- ScNb₃O₆ [P6₃22]: r2SCAN0 net magnetic moment per formula unit 0.00 μB